Calculated properties

At the DFT-r2SCAN level, CuAlSe2 [R3m] shows a volume of the conventional unit cell (hexagonal axes, Z = 3) of 261.9 Å³.